Simulation summary

Task: estimate the r2SCAN result for WRuAl (Cmcm).
Answer: energy above the convex hull 77 meV/atom, cohesive energy 6.38 eV/atom, total DOS at the Fermi energy 0.38 per eV per atom, Sommerfeld constant without mass enhancement 2.67 mJ/(mol K²), calculated density 12.07 g/cm^3 and formation energy with SOC -0.423 eV/atom

Q: What does r2SCAN give for LaCoAsN (P4/nmm)?
A: The energy above the convex hull is 0.0 meV/atom, the cohesive energy is 5.03 eV/atom, the total DOS at the Fermi energy is 0.38 per eV per atom, the Sommerfeld constant without mass enhancement is 3.64 mJ/(mol K²) and the calculated density is 7.55 g/cm^3.

Q: What does r2SCAN give for CaPt2In2 (P21/m)?
A: The energy above the convex hull is 48 meV/atom, the cohesive energy is 4.43 eV/atom, the total DOS at the Fermi energy is 0.40 per eV per atom, the Sommerfeld constant without mass enhancement is 4.70 mJ/(mol K²), the calculated density is 9.74 g/cm^3 and the formation energy with SOC is -0.745 eV/atom.

Q: What does r2SCAN give for Sr2Pt4InSb3 (P-4m2)?
A: The energy above the convex hull is 18 meV/atom, the cohesive energy is 4.50 eV/atom, the total DOS at the Fermi energy is 0.49 per eV per atom, the Sommerfeld constant without mass enhancement is 11.6 mJ/(mol K²), the calculated density is 10.3 g/cm^3 and the formation energy with SOC is -0.834 eV/atom.